Compound & Space group & System & Theory & Remark & Result \\
\hline
ordered Hf$_{0.5}$Zr$_{0.5}$O$_2$ & No. 7 & zirconium-site vacancy complexed with a tantalum atom occupying a hafnium lattice site, ordered arrangement of the alloy atoms & DFT-HSE06 & the host may rearrange around Ta_Hf–v_Zr(0); Ta_Hf–v_Zr can rearrange into a lower defect & defect magnetic moment μ in the q = 0 state 1 μB \\
alpha-Al2O3 & R-3c & Ca on Al's site next to Zn on Al's site & DFT-HSE06 & the host may rearrange around Ca_Al–Zn_Al(+1) & defect magnetic moment μ in the q = +1 state 1 μB \\
rutile GeO$_2$ & No. 136 & nitrogen atom occupying an oxygen lattice site complexed with a nitrogen atom occupying an oxygen lattice site & DFT-HSE06 & the host may rearrange around N_O–N_O(+4) & defect magnetic moment μ in the q = +4 state 0 μB \\
ZrSiO$_4$ & No. 141 & yttrium atom occupying a zirconium lattice site complexed with an aluminum atom occupying a silicon lattice site & DFT-HSE06 & the host may rearrange around Al_Si–Y_Zr(+1) & defect magnetic moment μ in the q = +1 state 3 μB \\
ZnO & - & sodium atom occupying a zinc lattice site complexed with an aluminum atom occupying a zinc lattice site & DFT-HSE06 & - & defect magnetic moment μ in the q = 0 state 0 μB \\
monoclinic HfO$_2$ & No. 14 & nitrogen atom occupying an oxygen lattice site complexed with a lutetium atom occupying a hafnium lattice site & DFT-HSE06 & the host may rearrange around Lu_Hf–N_O(+5); Lu_Hf–N_O(+5) may not be converged & defect magnetic moment μ in the q = +5 state 1 μB \\
InGaZnO$_4$ & No. 10 & nitrogen atom occupying an oxygen lattice site complexed with an aluminum atom occupying a zinc lattice site, ordered arrangement of the alloy atoms & DFT-HSE06 & - & defect magnetic moment μ in the q = +1 state 1 μB; defect magnetic moment μ in the q = 0 state 0 μB \\
fluorite CeO$_2$ & - & oxygen-site vacancy complexed with a scandium atom occupying a cerium lattice site & DFT-HSE06 & - & defect magnetic moment μ in the q = +2 state 1 μB; defect magnetic moment μ in the q = +1 state 0 μB \\
β-Ga$_2$O$_3$ & No. 12 & interstitial hydrogen complexed with a carbon atom occupying an oxygen lattice site & DFT-HSE06 & - & defect magnetic moment μ in the q = +3 state 0 μB; defect magnetic moment μ in the q = +1 state 0 μB; defect magnetic moment μ in the q = -1 state 0 μB \\
ZnSe & - & nitrogen atom occupying a selenium lattice site complexed with an indium atom occupying a zinc lattice site & DFT-HSE06 & - & defect magnetic moment μ in the q = 0 state 0 μB \\
beta-Si3N4 & P63/m & O on N's site next to interstitial O & DFT-HSE06 & - & defect magnetic moment μ in the q = 0 state 1 μB; defect magnetic moment μ in the q = -1 state 0 μB; defect magnetic moment μ in the q = -3 state 0 μB \\
quartz (SiO$_2$) & No. 154 & magnesium atom occupying a silicon lattice site complexed with a carbon atom occupying a silicon lattice site & DFT-HSE06 & the host may rearrange around C_Si–Mg_Si(+1); C_Si–Mg_Si can rearrange into a lower defect & defect magnetic moment μ in the q = +1 state 1 μB \\
zinc-blende Si$_{0.5}$Ge$_{0.5}$ & No. 216 & interstitial fluorine complexed with a boron atom occupying a germanium lattice site, ordered arrangement of the alloy atoms & DFT-HSE06 & B_Ge–F_i can rearrange into a lower defect & defect magnetic moment μ in the q = -2 state 0 μB \\
cubic Y2O3 & Ia-3 & Zr on Y's site next to a vacancy of Y & DFT-HSE06 & the host may rearrange around Zr_Y–v_Y(+1) & defect magnetic moment μ in the q = +1 state 1 μB \\
rutile SnO$_2$ & - & zinc atom occupying a tin lattice site & DFT-HSE06 & - & defect magnetic moment μ in the q = +1 state 3 μB; defect magnetic moment μ in the q = 0 state 2 μB; defect magnetic moment μ in the q = -1 state 1 μB; defect magnetic moment μ in the q = -2 state 0 μB \\
GaN & - & magnesium atom occupying a gallium lattice site complexed with an aluminum atom occupying a gallium lattice site & DFT-HSE06 & - & defect magnetic moment μ in the q = 0 state 1 μB; defect magnetic moment μ in the q = -1 state 0 μB \\
GaAs & - & oxygen atom occupying an arsenic lattice site complexed with a magnesium atom occupying a gallium lattice site & DFT-HSE06 & - & defect magnetic moment μ in the q = 0 state 0 μB; defect magnetic moment μ in the q = -1 state 1 μB; defect magnetic moment μ in the q = -2 state 0 μB \\
monoclinic ZrO2 & P21/c & Mg on Zr's site next to Mg on Zr's site & DFT-HSE06 & - & defect magnetic moment μ in the q = -2 state 0 μB; defect magnetic moment μ in the q = -4 state 0 μB \\
hexagonal La2O3 & P-3m1 & Y on La's site & DFT-HSE06 & a level of Y_La(-1) may be missing & defect magnetic moment μ in the q = -1 state 1 μB \\
molybdenite (MoS$_2$) & No. 194 & interstitial hydrogen complexed with a molybdenum-site vacancy & DFT-HSE06 & v_Mo–H_i(-3) may not be converged & defect magnetic moment μ in the q = -3 state 0 μB \\
4H-SiC & - & gallium atom occupying a silicon lattice site complexed with a fluorine atom occupying a carbon lattice site & DFT-HSE06 & - & defect magnetic moment μ in the q = +2 state 0 μB; defect magnetic moment μ in the q = 0 state 0 μB \\
HfSiO$_4$ & No. 141 & titanium atom occupying a hafnium lattice site complexed with an aluminum atom occupying a silicon lattice site & DFT-HSE06 & - & defect magnetic moment μ in the q = +2 state 3 μB; defect magnetic moment μ in the q = +1 state 2 μB; defect magnetic moment μ in the q = 0 state 1 μB; defect magnetic moment μ in the q = -1 state 0 μB; defect magnetic moment μ in the q = -2 state 1 μB; defect magnetic moment μ in the q = -3 state 2 μB \\
AlN & - & oxygen atom occupying a nitrogen lattice site complexed with a germanium atom occupying an aluminum lattice site & DFT-HSE06 & - & defect magnetic moment μ in the q = +2 state 0 μB; defect magnetic moment μ in the q = 0 state 0 μB; defect magnetic moment μ in the q = -2 state 0 μB \\
GaP & - & tellurium atom occupying a phosphorus lattice site complexed with a nitrogen atom occupying a phosphorus lattice site & DFT-HSE06 & - & defect magnetic moment μ in the q = +1 state 0 μB \\